DFT results

Crystal, Symmetry, Functional, Conventional cell volume [Å³], Number of atoms in the cell
Nd2SbTe3, P4mm, r2SCAN+rVV10, 723.6, 24